DFT results

Calculations on AgAlO₂ (P6₃/mmc) with DFT-PBEsol yield a volume of the unit cell of 87.32 Å³ and a number of atoms in the cell of 8.
With HSE06+D3, we obtain for Pb₁₈ZrTiO₂₂ (I4) a volume of the unit cell of 1490 Å³, a number of atoms in the cell of 84 and a volume per atom of 17.74 Å³.
With revTPSS, we obtain for Pd3Ag3Zn2Al4 (P-3m1) a volume of the unit cell (12 atoms) of 176.4 Å³.
Calculations on Ir5Ni2Si2Ge2 (P3m1) with DFT-PBEsol yield a volume of the unit cell of 151.4 Å³, a number of formula units Z of 1 and a volume per atom of 13.76 Å³.
With DFT-r2SCAN, we obtain for SrFeAsO (P4/nmm) a volume of the unit cell (Z = 2) of 161.3 Å³.
With DFT-r2SCAN, we obtain for PbZrF₆ (Cmme) a volume of the unit cell (32 atoms) of 451.5 Å³.
With PET-MAD-S 1.6 (machine-learned potential), we obtain for ZrTa₂Nb₃N₆ (C2/m) a volume of the unit cell (Z = 2) of 264.4 Å³.
With PET-OMat-S (machine-learned potential), we obtain for NbPt2Al3 (Pmc21) a volume of the unit cell (12 atoms) of 188.6 Å³.